First-principles data

rhombohedral intermetallic Pt4Au in R-3m, No. 166 by DFT (r2SCAN) → nearest neighbours (Au–Au) 2.79 Å, nearest neighbours (Pt–Pt) 2.79 Å
cubic intermetallic HfTiIrPd in F-43m, No. 216 by DFT (r2SCAN) → nearest neighbours (Hf–Ir) 2.78 Å, nearest neighbours (Hf–Pd) 2.78 Å, nearest neighbours (Ti–Ir) 2.78 Å
monoclinic sodium cerium tin bromide (Na2CeSnBr8) in P2/m, No. 10 by r2SCAN+rVV10 → nearest neighbours (Sn–Br) 2.76 Å, nearest neighbours (Ce–Br) 2.81 Å, nearest neighbours (Na–Br) 2.87 Å
triclinic silver lead plutonium bromide (Ag2PbPuBr8) in P-1, No. 2 by r2SCAN+U → nearest neighbours (Ag–Br) 2.61 Å, nearest neighbours (Pu–Br) 2.75 Å, nearest neighbours (Pb–Br) 3.00 Å